First-principles data

We ran DFT (r2SCAN) on the (001) surface plane of GdRu2P2 in I4/mmm (terminated by half a plane of Gd over P) and found that its work function is 2.58 eV.

We ran r2SCAN+U on CeFe2F8 in Cm and found that its energy above hull (E_hull) is 53 meV per atom and its theoretical density is 4.65 g/cm3.

We ran r2SCAN+rVV10 on C8H17N3O4S2 in P2_1 and found that its average electron effective mass is 8.60 m0.

When amorphous Al25.2Sc8.8Si5.9Hf2.1O40N18 is calculated with r2SCAN with HSE06's shift (remark: a learned potential made the glass), the theoretical optical band gap (Tauc) is 4.499 eV and the refractive index n at λ = 633 nm is 1.935.

We ran DFT (r2SCAN) on the (11-20) surface plane of Ni2Be3Si in P3m1 (nonmagnetic calculation) and found that its surface energy is 1.75 J/m².

When LaNiAl3 in I-4m2 is calculated with DFT (r2SCAN), the enthalpy of formation is -0.45 eV/atom.

We ran DFT (r2SCAN) on olivine-type NaErGeO4 and found that its ε(0) is 8.3.

We ran r2SCAN+U+rVV10 on the (201) surface of FeBrCl2 in C2/c and found that its surface energy is 0.14 J/m².